Computed values

According to DFT-r2SCAN, CuV2Te4 (C2/m, #12) has a cell volume of 331.0 Å³ and a number of formula units Z of 2. According to DFT-PBEsol, Hf2CoP (Amm2) has a cell volume of 125.1 Å³, a number of atoms in the cell of 8 and a volume per atom of 15.63 Å³. At the DFT-r2SCAN level, Mn2Os3Si (I4/mmm, #139) shows a cell volume (24 atoms) of 314.2 Å³ and a volume per atom of 13.09 Å³. At the DFT-r2SCAN level, CaCuAs (P63/mmc, #194) shows a cell volume of 119.5 Å³ and a number of formula units Z of 2. According to MACE-MPA-0 (machine-learned potential), Zr2TiPt2NiGe3 (Imm2, #44) has a cell volume (Z = 2) of 331.4 Å³. At the rigid-ion Morse (force field) level, Ba2TiSnO6 (P4/mmm) shows a cell volume of 134.2 Å³ and a number of formula units Z of 1. At the DFT-PBEsol level, CdHg3S2Te2 (R3m, #160) shows a cell volume (hexagonal axes) of 711.9 Å³, a number of atoms in the cell of 24 and a volume per atom of 29.66 Å³. According to DFT-r2SCAN, BaPd3 (R-3m, #166) has a cell volume (hexagonal axes, Z = 9) of 734.0 Å³. According to r2SCAN+rVV10, Ca6TiO8 (Fm-3m, #225) has a cell volume of 825.6 Å³ and a number of atoms in the cell of 60. According to DFT-r2SCAN, La2PdAu4Ga3 (P-4m2) has a cell volume (Z = 1) of 209.5 Å³. At the DFT-PBEsol level, Mo3TlTe3 (P63/m, #176) shows a cell volume (14 atoms) of 348.3 Å³. According to DFT-r2SCAN, Y4MgRh2Cu (P4/mmm, #123) has a cell volume of 172.1 Å³ and a number of atoms in the cell of 8. According to r2SCAN+rVV10, RbMgPdF5 (Imma, #74) has a cell volume (32 atoms) of 472.6 Å³. According to DFT-r2SCAN, Fe5ZnGa2 (I4/mmm, #139) has a cell volume of 199.4 Å³ and a number of formula units Z of 2. At the PBE+D3(BJ) level, NbWMoS6 (Cm) shows a cell volume (18 atoms) of 314.8 Å³. At the DFT-PBE level, ThAg2 (P6/mmm, #191) shows a cell volume of 69.69 Å³ and a number of formula units Z of 1. At the DFT-PBEsol level, cementite-type Co3C shows a cell volume of 140.0 Å³, a number of formula units Z of 4 and a volume per atom of 8.750 Å³. According to DFT-HSE06, SrZn2Sb2O8 (P-3) has a cell volume (13 atoms) of 225.6 Å³ and a volume per atom of 17.35 Å³. At the DFT-PBEsol level, U2CoPtSn (Pmc21, #26) shows a cell volume of 191.4 Å³ and a number of atoms in the cell of 10. According to DFT-r2SCAN, Mo3Co3SnGeSi2 (Pm, #6) has a cell volume (Z = 1) of 145.3 Å³ and a volume per atom of 14.53 Å³. According to r2SCAN+D3(BJ), C8H18N2O4 (C2/m, #12) has a cell volume (64 atoms) of 510.5 Å³. At the DFT-r2SCAN level, MgZr2Cu2 (P4/mbm) shows a cell volume of 180.6 Å³ and a number of formula units Z of 2. At the DFT-r2SCAN level, Ti3Ge2 (P4/mbm, #127) shows a cell volume (Z = 2) of 160.3 Å³. At the DFT-PBEsol level, ZrHg3 (Pm-3m, #221) shows a cell volume of 83.48 Å³ and a number of atoms in the cell of 4.